First-principles data

When a (10-10)-oriented hexagonal Y3Co11B4 surface (#191) (terminated by Y3Co3 over CoB2) is calculated with r²SCAN, the work function is 3.86 eV.